DFT results

When AlZnMn2 [P4/mmm, no. 123] is calculated with PET-OMat-S (machine-learned potential), the unit cell volume is 53.40 Å³ and the number of formula units Z is 1.